| Compound | Space group | Method | Remark | Result |
|---|---|---|---|---|
| Ce4H(NH2)3N4 | Cm | r²SCAN | - | total spin moment 0.00 μB per formula unit |
| NH5VSe2O7 | P21/m | r²SCAN | - | net moment per formula unit 0.00 μB |
| TiNbO4 | I4_1md | r2SCAN+U | - | total magnetization 0.00 μB per formula unit |
| CoRh5 | P4/mmm | r²SCAN | - | magnetic moment per formula unit 0.00 μB |
| Ac6CoInGe | Immm | r²SCAN | - | magnetic moment per formula unit 0.00 μB |
| VZnC | P-3 | r²SCAN | - | total magnetic moment per formula unit 0.00 μB |
| CuVO3 | R3c | r2SCAN+U | - | magnetic moment per formula unit 0.00 μB |
| Zr4Fe7Ge6 | Im-3m | PBEsol | doubtful; other calculations of this phase find no net moment | net moment m per formula unit 4.80 μB |
| UV2O6 | C2/m | OFR2 | another spin order may be lower | total magnetic moment 4.00 μB/formula unit |
| Tl2AlGe3SiBO12 | I-4 | r²SCAN | - | magnetic moment 0.00 μB per formula unit |
| copper metaborate CuB2O4 | - | r2SCANh | - | total magnetization 0.67 μB per formula unit |
| TlPbSeCl | P4/mmm | r2SCAN+rVV10 | - | total spin moment 0.00 μB per formula unit |
| MnCoPtNi | Imma | WC | another spin order may be lower | total magnetic moment per formula unit 4.90 μB |
| Hf5Ta7C8 | R3m | r²SCAN | - | total spin moment 0.00 μB/formula unit |
| L10 CuAu | P4/mmm | r²SCAN | - | total spin moment 0.00 μB per formula unit |
| Mg3HfCo8 | P3m1 | MS-B86bl | - | net moment m per formula unit 10.95 μB |
| Mg11Al6Ti6O32 | C2/m | HSE06 | - | net magnetic moment 0.00 μB per formula unit |
| RhBS2 | I-42d | r2SCAN+rVV10 | - | net moment 0.00 μB/formula unit |
| SrMo6S8 | R-3 | r²SCAN | - | magnetic moment per formula unit 1.76 μB |
| Sn2TaO4Cl | P4/mmm | r²SCAN | - | total spin moment 0.00 μB per formula unit |
| NdIrSi3 | I4mm | PBEsol | other calculations of this phase find no net moment | net magnetic moment 3.25 μB/formula unit |
| Fe3NiAs4 | Pm | r²SCAN | - | total magnetic moment per formula unit 1.88 μB |
| LaPaN2Te | I4mm | PBE | - | total magnetization 0.00 μB per formula unit |
| Fe2Pt3PdNi2 | Pmm2 | PBE | another spin order may be lower | total magnetic moment per formula unit 9.27 μB |